Calculated properties

1. beta-moly disilicide: DFT-PBEsol unit cell volume (Z = 3) 119.4 Å³
2. AlB2-type vanadium diboride (P6/mmm): PET-MAD-S 1.6 (machine-learned potential) unit-cell volume (Z = 1) 23.16 Å³
3. Pa2U2Sb3 (P-4m2): DFT-PBE conventional cell volume (7 atoms) 201.0 Å³, volume per atom 28.71 Å³
4. MgAlGaO4 (Imma): BEEF-vdW volume of the unit cell 288.3 Å³, number of formula units Z 4, volume per atom 10.30 Å³
5. TaPt6Ga (P4/mmm): DFT (LDA) unit cell volume 118.2 Å³, number of formula units Z 1
6. TaMo2Si4 (Amm2): MACE-MPA-0 (machine-learned potential) conventional cell volume 397.7 Å³, number of formula units Z 4
7. HgGa4As4S (Cm): DFT-HSE06 unit cell volume 469.2 Å³, number of atoms in the cell 20, volume per atom 23.46 Å³
8. Mn5Ga2Al (I4/mmm): DFT-r2SCAN conventional cell volume 224.5 Å³, number of atoms in the cell 16, volume per atom 14.03 Å³
9. ordered AlAs0.8Sb0.2 (R3m): DFT-PBEsol unit-cell volume (hexagonal axes) 724.0 Å³, number of atoms in the cell 30, volume per atom 24.13 Å³
10. K2PbI4 (Pbam): HSEsol cell volume V 652.0 Å³, number of formula units Z 2
11. MgNiGa5 (P4/mmm): DFT-r2SCAN volume of the unit cell 113.7 Å³, number of atoms in the cell 7
12. MgBi (P-6m2): PET-OMAD-S (machine-learned potential) unit cell volume 53.47 Å³, number of formula units Z 1, volume per atom 26.73 Å³
13. stannous sulfide (Pnma): PET-OMat-S (machine-learned potential) volume of the unit cell (8 atoms) 205.3 Å³
14. ZrCo5 (F-43m): MACE-MPA-0 (machine-learned potential) unit cell volume 306.7 Å³, number of atoms in the cell 24
15. MnSn2TaO8 (Immm): DFT-PBEsol unit cell volume (Z = 4) 557.7 Å³
16. ST12 germanium: vdW-DF3-opt1 cell volume (12 atoms) 248.0 Å³